First-principles data

Q: What does DFT-PBEsol give for Sc4Sb3As (space group Pm-3m) (remark: doubtful: differences from other cells or methods may come from unequal k-meshes, smearings or other settings)?
A: The isobaric heat capacity at room temperature is 191.84 J/(mol K) and the absolute entropy at 298.15 K is 274.56 J/(mol K).

Task: estimate the DFT (r2SCAN) result for Ba2Ag3Ga4Al (space group P-4m2).
Answer: energy above the ground-state hull 60 meV atom⁻¹, cohesive energy per atom 3.09 eV/atom, D(E$_F$) 0.50 per eV per atom, bare electronic specific heat coefficient γ 11.7 mJ/(mol K²) and D$_{calc}$ 6.46 g/cm3

Q: What does r2SCAN+rVV10 give for tetragonal Ga$_4$GeSb$_2$Te (space group I$\bar{4}$2m)?
A: The S$_{vib}$(50 K) is 44.0 J/(mol K), the S$_{vib}$(100 K) is 116.0 J/(mol K), the S$_{vib}$(200 K) is 226.4 J/(mol K), the S$_{vib}$(298 K) is 300.0 J/(mol K), the S$_{vib}$(600 K) is 435.2 J/(mol K) and the S$_{vib}$(1000 K) is 536.8 J/(mol K).

Q: What does DFT (r2SCAN) give for orthorhombic vanadium ruthenium silicide V$_2$Ru$_5$Si (space group Pbam)?
A: The energy above the ground-state hull is 0.0 meV atom⁻¹, the cohesive energy per atom is 6.11 eV/atom, the D(E$_F$) is 0.52 per eV per atom, the bare electronic specific heat coefficient γ is 9.84 mJ/(mol K²) and the D$_{calc}$ is 10.03 g/cm3.

Q: What does DFT (r2SCAN) give for monoclinic Sc$_6$C$_2$O$_3$N (space group C2/m)?
A: The energy above the ground-state hull is 0.0 meV atom⁻¹, the cohesive energy per atom is 6.77 eV/atom, the D(E$_F$) is 0.15 per eV per atom, the bare electronic specific heat coefficient γ is 4.1 mJ/(mol K²) and the D$_{calc}$ is 4.22 g/cm3.

Task: estimate the PBEsol+DMFT result for NiAgAs (space group F-43m).
Answer: Sommerfeld coefficient 5.523 mJ/(mol K²)

Task: estimate the r2SCAN+rVV10 result for monoclinic bismuth copper bromide BiCu$_2$Br$_6$ (space group C2/m).
Answer: energy above the ground-state hull 44 meV atom⁻¹, cohesive energy per atom 2.73 eV/atom, D(E$_F$) 0.46 per eV per atom, bare electronic specific heat coefficient γ 9.63 mJ/(mol K²), D$_{calc}$ 5.05 g/cm3 and ΔH$_f$ (incl. SOC) -0.504 eV/atom

Task: estimate the r2SCAN+rVV10 result for monoclinic magnesium mercury selenide MgHgSe$_2$ (space group Cm).
Answer: S$_{vib}$(50 K) 34.8 J/(mol K), S$_{vib}$(100 K) 73.6 J/(mol K), S$_{vib}$(200 K) 129.6 J/(mol K), S$_{vib}$(298 K) 166.8 J/(mol K), S$_{vib}$(600 K) 234.8 J/(mol K) and S$_{vib}$(1000 K) 285.2 J/(mol K)

Q: What does DFT (r2SCAN) give for cubic thorium arsenide ThAs (space group Pm$\bar{3}$m)?
A: The energy above the ground-state hull is 354 meV atom⁻¹, the cohesive energy per atom is 5.65 eV/atom, the D(E$_F$) is 0.51 per eV per atom, the bare electronic specific heat coefficient γ is 2.40 mJ/(mol K²), the D$_{calc}$ is 10.41 g/cm3 and the ΔH$_f$ (incl. SOC) is -1.239 eV/atom.

Task: estimate the r2SCAN+U result for monoclinic sodium vanadium oxide NaVO$_2$ (space group C2/m).
Answer: S$_{vib}$(50 K) 1.6 J/(mol K), S$_{vib}$(100 K) 11.2 J/(mol K), S$_{vib}$(200 K) 41.2 J/(mol K), S$_{vib}$(298 K) 69.6 J/(mol K), S$_{vib}$(600 K) 130.4 J/(mol K) and S$_{vib}$(1000 K) 179.6 J/(mol K)

Task: estimate the PBEsol+DMFT result for B2 AlRu (space group Pm$\bar{3}$m) (biaxial ε$_∥$ = -1%, (110) plane).
Answer: Sommerfeld coefficient 4.452 mJ/(mol K²)

Q: What does DFT (r2SCAN) give for rhombohedral ZrCuNS (space group R$\bar{3}$m)?
A: The S$_{vib}$(50 K) is 9.2 J/(mol K), the S$_{vib}$(100 K) is 31.2 J/(mol K), the S$_{vib}$(200 K) is 72.0 J/(mol K), the S$_{vib}$(298 K) is 103.2 J/(mol K), the S$_{vib}$(600 K) is 166.4 J/(mol K) and the S$_{vib}$(1000 K) is 216.0 J/(mol K).

Q: What does DFT (r2SCAN) give for AuAl$_2$?
A: The volume change on formation from the elements is 9.94 %, the enthalpy of formation is -139.92 kJ/mol, the reaction energy for formation from competing phases is -61.83 kJ/mol, the modulus of elasticity in tension is 121.100 GPa, the K is 118.5 GPa and the shear modulus (μ) is 45.5 GPa.

Q: What does DFT (r2SCAN) give for hexagonal Zr-Rh-Cu-Al compound Zr$_3$Rh$_2$CuAl$_3$ (space group P$\bar{6}$2m)?
A: The energy above the ground-state hull is 7 meV atom⁻¹, the cohesive energy per atom is 5.51 eV/atom, the D(E$_F$) is 0.31 per eV per atom, the bare electronic specific heat coefficient γ is 6.57 mJ/(mol K²) and the D$_{calc}$ is 6.79 g/cm3.

Q: What does DFT (r2SCAN) give for orthorhombic calcium nickel arsenide Ca$_3$Ni$_2$As$_3$ (space group Cmcm)?
A: The energy above the ground-state hull is 58 meV atom⁻¹, the cohesive energy per atom is 3.97 eV/atom, the D(E$_F$) is 0.46 per eV per atom, the bare electronic specific heat coefficient γ is 8.72 mJ/(mol K²) and the D$_{calc}$ is 4.88 g/cm3.

Task: estimate the PBEsol+DMFT result for Fe3InSn2 (space group Cmmm) (remark: not the ground state).
Answer: Sommerfeld coefficient 215.52 mJ/(mol K²)